First-principles data

Formula	Space group	Theory	Remark	Result
rhombohedral InTaF6	R-3	DFT-r2SCAN	-	magnetic moment 0.00 μB per formula unit
hexagonal BaSrV2S6	P-6m2	DFT-PBE	another spin order may be lower	total magnetic moment 1.53 μB per formula unit